* CsBPO4F in P213, wavelength: 589: HSE n(589 nm, HSE06) 1.56, birefringence at 589 nm from the HSE06 band structure 0.000